Simulation summary

## CsYCdBr6 (space group P312)
HSE results
unit cell volume: 373.3 Å³
number of atoms in the cell: 9
volume per atom: 41.48 Å³

## TaRu (space group P4/mmm)
LAK results
volume of the unit cell (Z = 1): 32.76 Å³

## CsCdAlF6 (space group Imma)
r²SCAN results
cell volume V (Z = 4): 569.5 Å³
volume per atom: 15.82 Å³

## trigonal beryllium selenide (space group #164)
rev-vdW-DF2 results
volume of the conventional unit cell: 73.68 Å³
number of formula units Z: 2
volume per atom: 18.42 Å³